| Formula | Space group | Case | Method | Remark | Result |
|---|---|---|---|---|---|
| CoCu2In2 | P3m1, No. 156 | at 16 GPa | DFT (r2SCAN) | doubtful | lowest optical phonon at the zone centre (negative if imaginary) 113.0 cm⁻¹ |
| PdAl2 | Fm-3m, No. 225 | +3.6% biaxial strain in the (001) plane | optB88-vdW | - | lowest optical phonon at the zone centre (negative if imaginary) 195.3 cm⁻¹ |
| LaRh2B2C | I4/mmm, No. 139 | on the lattice of LaRh2B2N | hybrid DFT (HSE06) | - | lowest optical phonon at the zone centre (negative if imaginary) 119.6 cm⁻¹ |
| La4Sc | R-3m | at 1.5 GPa | DFT (r2SCAN) | - | lowest optical phonon at the zone centre (negative if imaginary) 23.22 cm⁻¹ |
| YNbN2 | P6_3/mmc, No. 194 | - | HISS | - | lowest optical phonon at the zone centre (negative if imaginary) 123.1 cm⁻¹ |
| YScCS | P-3m1, No. 164 | - | PET-MAD-S 1.6 (machine-learned potential) | - | lowest optical phonon at the zone centre (negative if imaginary) 86.68 cm⁻¹ |
| WPtHg | P4/nmm | on the lattice of WPtAg | DFT (r2SCAN) | - | lowest optical phonon at the zone centre (negative if imaginary) 15.92 cm⁻¹ |
| In4BSb5 | Imm2 | - | DFT (PBEsol) | - | lowest optical phonon at the zone centre (negative if imaginary) 32.23 cm⁻¹ |
| GaMoO4F | P4/nmm | at 12 GPa | SevenNet-0 (machine-learned potential) | - | lowest optical phonon at the zone centre (negative if imaginary) -145.3 cm⁻¹ |
| Hf2ZrTi3N6 | C2/m, No. 12 | +1.6% uniaxial strain along [100] | PET-MAD-S 1.6 (machine-learned potential) | - | lowest optical phonon at the zone centre (negative if imaginary) 105.3 cm⁻¹ |
| Mn2B | I4/mcm | - | MACE-MPA-0 (machine-learned potential) | - | lowest optical phonon at the zone centre (negative if imaginary) 140.5 cm⁻¹ |
| Rh2NiCu4 | I4/mmm, No. 139 | - | DFT (PBEsol) | - | lowest optical phonon at the zone centre (negative if imaginary) -70.52 cm⁻¹ |
| Ga3NAs2 | P3m1, No. 156 | - | DFT (PBEsol) | - | lowest optical phonon at the zone centre (negative if imaginary) 52.54 cm⁻¹ |
| Pd2In3 | P-3m1 | -1% uniaxial strain along [11-20] | DFT (PBEsol) | - | lowest optical phonon at the zone centre (negative if imaginary) 91.62 cm⁻¹ |
| MgZrGa2 | P4/mmm, No. 123 | - | vdW-DF-C09 | - | lowest optical phonon at the zone centre (negative if imaginary) 127.1 cm⁻¹ |
| Sc2Hf2O7 | C2/m, No. 12 | - | DFT (PBEsol) | - | lowest optical phonon at the zone centre (negative if imaginary) 32.75 cm⁻¹; mean electronic relative permittivity 4.018; long-wavelength refractive index (mean over directions) 2.005 |